Q: What does DFT-r2SCAN give for Ta3SiN4 (space group Pm-3m)?
A: The total spin moment is 0.00 μB/formula unit.

Task: estimate the PBEsol+U result for Mg2CdNd (space group Fm-3m) (remark: doubtful: the run may have ended in a false, metastable or unconverged electronic or spin state; other calculations of this phase find no net moment).
Answer: magnetic moment per formula unit 4.04 μB

Q: What does DFT-r2SCAN give for SnGe₂Si (space group Pca2₁)?
A: The total spin moment is 0.00 μB per formula unit.

Task: estimate the DFT-r2SCAN result for TiTaNiGa5 (space group P4/mmm) (remark: another spin order may be lower).
Answer: net moment per formula unit 1.47 μB

Task: estimate the DFT-r2SCAN result for Fe3Be2Ge (space group P-3m1).
Answer: total spin moment per formula unit 6.98 μB

Q: What does rev-vdW-DF2 give for Na₂MgF₄ (space group C2/m)?
A: The total magnetic moment is 0.00 μB per formula unit.

Task: estimate the r2SCAN+rVV10 result for K₂HgSnSe₄ (space group I4̄2m).
Answer: magnetic moment per formula unit 0.00 μB

Q: What does DFT-r2SCAN give for TiVCr₂N₄ (space group P2/m) (remark: another spin order may be lower)?
A: The total spin moment per formula unit is 6.72 μB.

Task: estimate the DFT-HSE06 result for Na₂CaTa₂Nb₂O₈ (space group Amm2).
Answer: net magnetic moment 0.00 μB per formula unit

Task: estimate the DFT-r2SCAN result for NH4YbP2O7 (space group P21/c).
Answer: net moment per formula unit 1.00 μB

Q: What does HSEsol give for K₂CuNbSe₄ (space group Fddd)?
A: The magnetic moment is 0.00 μB per formula unit.

Task: estimate the r2SCAN+rVV10 result for Mn₃IrRhSe₈ (space group Cm) (remark: not the ground state).
Answer: total magnetic moment 11.01 μB per formula unit